DFT results

Q: What does MACE-MPA-0 (machine-learned potential) give for orthorhombic Ti4Cu3Ni3 (space group Cmme) (m/n superlattice, m = 2, n = 2)?
A: The volume is 13.6 Å³/atom.

Task: estimate the TM result for tetragonal Pd6Au2Zn3Cd (space group I4mm).
Answer: volume 15.0 Å³/atom

Q: What does r²SCAN+rVV10 give for rhombohedral Ba8AgAu3 (space group R-3m)?
A: The volume is 48.0 Å³/atom.

Q: What does r²SCAN+D3(BJ) give for Hf2TiTe6 (space group C2/m)?
A: The volume is 30.5 Å³/atom.

Q: What does DFT (r2SCAN) give for tetragonal Ga4AlAs5 (space group I-4)?
A: The volume is 22.8 Å³/atom.

Task: estimate the r²SCAN+D3(BJ) result for ZrSnS2TeSe (space group Pm) (1 + 1 superlattice).
Answer: volume 26.2 Å³/atom

Q: What does hybrid DFT (HSE06) give for tetragonal Pb4SeTe3 (space group P4/mmm) (-3% isotropic strain within the (110) plane)?
A: The volume is 31.5 Å³/atom.

Q: What does r²SCAN+rVV10 give for monoclinic NiRhBi4 (space group P2/m)?
A: The volume is 24.1 Å³/atom.

Q: What does MACE-MPA-0+D3(BJ) (machine-learned potential) give for wolframite-type NiMoO4 (space group P2/c) (-3% biaxial strain in the (001) plane) (remark: not the ground state)?
A: The volume is 10.5 Å³/atom.

Q: What does DFT (r2SCAN) give for rhombohedral Ti4Co3Pd (space group R-3m)?
A: The volume is 14.1 Å³/atom.

Q: What does r²SCAN+D3(BJ) give for rhombohedral Lu2PbBr2 (space group R-3m)?
A: The volume is 29.9 Å³/atom.

Task: estimate the PET-OMat (a learned potential that was trained on PBE), at its own relaxed structure and not DFT's result for Heusler Co2TiAl (space group Fm-3m).
Answer: volume 12.3 Å³/atom